Simulation summary

[r2SCAN+rVV10] Sr5Ca5Sb6 (Amm2): energy above hull (E_hull) = 17 meV atom⁻¹, E_coh per atom = 3.54 eV/atom, density = 4.29 g/cm³, E_form (SOC) = -1.193 eV/atom